When Ni5Pr (space group P6/mmm, #191) is calculated with MS2 (remark: 4f moments left out), the magnetic moment per formula unit is 2.10 μB.
We ran r2SCAN+U on KFe(SO4)2 (space group P-3) and found that its net magnetic moment per formula unit is 0.00 μB.
When Na2CuF4 (space group P21/c) is calculated with r2SCAN+U+rVV10 (remark: the magnetic order is undecided), the net magnetic moment is 1.00 μB/formula unit.
When Bi2MnO6Sc (space group C2/c, #15) is calculated with DFT (r2SCAN), the total magnetic moment is 0.00 μB per formula unit.
We ran DFT (r2SCAN) on CuTi4Zn (space group P4/mmm, #123) and found that its magnetic moment is 0.00 μB per formula unit.
We ran DFT (r2SCAN) on Al3Pd4Zn (space group P4/mmm, #123) and found that its total magnetic moment is 0.00 μB/formula unit.
When K6PtF12 (space group R-3) is calculated with DFT (r2SCAN), the total spin moment is 2.00 μB per formula unit.
When NbO4V (space group I-4m2, #119) is calculated with PBE+U (remark: another spin order may be lower), the net magnetic moment per formula unit is 2.00 μB.
We ran DFT (r2SCAN) on Co24GaN6Zn7 (space group R-3m, #166) (remark: the magnetic order is undecided) and found that its magnetic moment is 29.20 μB per formula unit.
When FeNb2 (space group I4/mmm, #139) is calculated with DFT (LDA), the net moment per formula unit is 0.56 μB.
When MoS4V (space group R3m, #160) is calculated with TASK (remark: another spin order may be lower), the magnetic moment is 0.99 μB/formula unit.
When Li4MgO3 (space group Imm2) is calculated with hybrid DFT (HSE06), the total spin moment is 0.00 μB/formula unit.
When Ra4Sb3 (space group I-43d, #220) is calculated with DFT-PBEsol, the total spin moment per formula unit is 0.00 μB.
We ran DFT-PBEsol on Co2Pt (space group C2/m) and found that its net magnetic moment is 3.80 μB/formula unit.
We ran r2SCAN0 on F6MgSi (space group I4/m, #87) and found that its total spin moment per formula unit is 0.00 μB.
We ran DFT (r2SCAN) on CLuSc (space group F-43m, #216) and found that its magnetic moment per formula unit is 0.00 μB.
When CaCuN (space group P4_2/mmc, #131) is calculated with r2SCAN+rVV10, the magnetic moment is 0.00 μB per formula unit.
When RaZrO3 (space group Pm-3m) is calculated with DFT (r2SCAN), the total magnetic moment is 0.00 μB/formula unit.
We ran hybrid DFT (HSE06) on calcium ferrite-type Al2CaO4 (space group Pnma, #62) and found that its total magnetic moment is 0.00 μB/formula unit.
We ran r2SCAN+rVV10 on AlCuMg2Se4 (space group Pmn2_1, #31) and found that its total spin moment is 0.00 μB/formula unit.
When MoP2Tc (space group P-6m2, #187) is calculated with DFT (r2SCAN), the total spin moment is 0.00 μB/formula unit.
We ran DFT-PBEsol on Ca2FeO6Ti (space group P4/mmm, #123) (remark: another spin order may be lower) and found that its total spin moment is 2.67 μB per formula unit.
When CsLi2CeCl6 (space group R-3) is calculated with PBE0, the magnetic moment is 1.0 μB per formula unit.
When As2BaCaPt (space group P6_3mc, #186) is calculated with DFT (r2SCAN), the magnetic moment is 0.00 μB/formula unit.
When FeLaN2 (space group I-42d, #122) is calculated with r2SCAN+rVV10, the magnetic moment is 0.00 μB per formula unit.
We ran DFT (r2SCAN) on BHRuSr (space group P4/nmm, #129) and found that its net moment is 0.00 μB per formula unit.
When Bi2Nb5Si (space group I4/mcm, #140) is calculated with DFT (r2SCAN), the magnetic moment is 0.00 μB per formula unit.
When LaCoSi (space group P4/nmm) is calculated with DFT (r2SCAN), the total magnetic moment per formula unit is 0.00 μB.
We ran DFT (r2SCAN) on Bi4Si9O24 (space group P-6) and found that its magnetic moment is 0.00 μB per formula unit.
We ran DFT (r2SCAN) on BBa2H3N2 (space group I4mm, #107) and found that its net moment per formula unit is 0.00 μB.
We ran DFT-PBE on O7ThV2 (space group P6_3/mmc, #194) and found that its magnetic moment per formula unit is 0.00 μB.
We ran DFT (r2SCAN) on Fe6SnSi (space group P4/mmm) and found that its total spin moment is 13.89 μB per formula unit.